Calculated properties

r²SCAN+SOC predicts that PdV2O6 (C2/c) (remark: The undoped crystal's own electrons and holes change the coefficient by 10 μV/K or more up to 10¹⁸ per cm³ at 600 K and up to 10¹⁹ at 900 K, and the second set's often at heavier doping and lower temperature too. Those values hang on the gap, and on giving electrons and holes the same relaxation time. r2SCAN usually makes a gap too narrow. HSE06 gives these bands a gap of 1.99 eV) has a 600 K thermoelectric power (TEP) without doping of 214 μV K⁻¹ and a 900 K thermoelectric power (TEP) without doping of 196 μV K⁻¹.
r2SCAN meta-GGA gives Pd₁₂P₅ (No. 87) a calculated VBM–CBM gap of 0.00 eV.
r²SCAN+U predicts that Pb₂MnReO₆ (No. 107) has a G of 33 GPa and an E-modulus of 87 GPa.
HSE06 hybrid DFT gives CsLiSeO4 (F-43m) a volume per atom of 19.5 Å³ per atom.
r2SCAN meta-GGA gives a (011) slab of syngenite (K₂Ca(SO₄)₂·H₂O) (outermost layer H (out of H2O), subsurface O, OH (out of H2O) and O, from the bulk band edges) a surface electron affinity of 0.13 eV.
r2SCAN meta-GGA predicts that Ba₅Zn₂Sn (No. 140) has a net spin moment with SOC of 0.78 μB per formula unit.
r2SCAN meta-GGA gives Ti₃V₂Ga₃ (No. 71) a number of electrons in occupied 3d states per Ti atom of 2.9, a centre of gravity of the occupied Ti 3d states with respect to the Fermi energy of -1.51 eV, a number of electrons in occupied 3d states per V atom of 3.9, a centre of gravity of the occupied V 3d states with respect to the Fermi energy of -1.24 eV, a number of electrons in occupied 4s states per Ga atom of 1.2 and a centre of gravity of the occupied Ga 4s states with respect to the Fermi energy of -6.88 eV.
DFT (PBEsol) predicts that WCo₂Zn (No. 123) (remark: without LO-TO splitting) has a highest-frequency Γ mode without LO–TO splitting of 275 cm-1.
r2SCAN meta-GGA gives IrPt₂Ge₄ (No. 12) a Re(ε) at 633 nm of 3.4 and an imaginary part of the dielectric function at 633 nm of 21.
r2SCAN meta-GGA gives BiCuW₂O₈(001) surface (No. 2) (outermost layer a half-occupied layer of Bi, subsurface O, from the bulk band edges) a surface IP of 4.57 eV.
r2SCAN meta-GGA predicts that Hf₂RhIr (No. 63) has a number of electrons in occupied 5d states per Hf atom of 2.9, a centre of gravity of the occupied Hf 5d states with respect to the Fermi energy of -3.11 eV, a number of electrons in occupied 4d states per Rh atom of 8.3, a centre of gravity of the occupied Rh 4d states with respect to the Fermi energy of -3.11 eV, a number of electrons in occupied 5d states per Ir atom of 8.0 and a centre of gravity of the occupied Ir 5d states with respect to the Fermi energy of -3.36 eV.
r2SCAN meta-GGA predicts that GdZnIn (P63/mmc) has an absorptive part of the interband relative permittivity at 0.5 eV of 22, an absorptive part of the interband relative permittivity at 0.75 eV of 16, an absorptive part of the interband relative permittivity at 1 eV of 18, an absorptive part of the interband relative permittivity at 1.25 eV of 25, an absorptive part of the interband relative permittivity at 1.5 eV of 22 and an absorptive part of the interband relative permittivity at 2 eV of 18.
DFT-LDA gives SrPtGe₃ (No. 107) a volume per atom of 19.7 Å³ per atom.
r2SCAN meta-GGA predicts that Sr₂BiO₄(111) surface (No. 55) has a surface energy γ of 0.66 J m-2.
r2SCAN meta-GGA gives MgZn₁₀Ga₂ (No. 69) a calculated VBM–CBM gap of 0.00 eV.
r2SCAN meta-GGA predicts that Ba₂In₂Ge₂As (No. 12) has a Re(ε) at 633 nm of 8.3 and an imaginary part of the dielectric function at 633 nm of 19.
r2SCAN meta-GGA gives the (102) surface of Ca2CuAlO3S (P4/nmm) a surface energy γ of 0.95 J m-2.
r2SCAN meta-GGA gives ordered Sr₀.₅Ca₀.₅F₂ (No. 141) (at a temperature of 600 K) a cubic anharmonicity of the forces at classical thermal amplitudes as a percentage of the harmonic term of 28, a four-phonon scattering as a percentage of all scattering of heat-carrying phonons of 15 and a percentage contribution of tunneling to thermal conductivity of 26.
r2SCAN meta-GGA predicts that Ta2GaSb3 (P-4m2) (remark: metallic, and in good metals electrons carry most of the heat) has a Pugh's ductility index (B/G) of 1.53, a longitudinal wave speed c_L of 4.69 km/s, a S-wave velocity V_S of 2.78 km/s, a Debye velocity of 3.07 km/s, a Θ_D of 335 K and a minimum lattice thermal conductivity of 0.76 W/m·K.
r²SCAN+U gives BiNiO₃ (No. 146) a Ni–O nearest-neighbor distance of 2.03 angstrom and a Bi–O nearest-neighbor distance of 2.13 angstrom.
DFT (PBEsol) predicts that NaK₃ZrSe₄ (No. 215) (remark: without LO-TO splitting) has a highest-frequency Γ mode without LO–TO splitting of 265 cm-1.
DFT (PBEsol) gives Li2SrCaSb2 (P-3m1) (remark: doubtful: the gap is so narrow that the bands may be inverted) an electron band mass of 0.38 m0.
r²SCAN+rVV10 shifted to the HSE06 gap predicts that CdC₄O₄·2H₂O (No. 14) has a n(589 nm) nearly ⊥ ab of 1.55, a b-axis refractive index at 589 nm of 2.01 and an index of refraction at 589 nm along a principal axis tilted 5° from a of 2.02.
MACE-MPA-0+D3(BJ) (machine-learned potential) gives Mg₂Al₂S₃Te₂ (No. 164) a volume per atom of 23.8 Å³ per atom.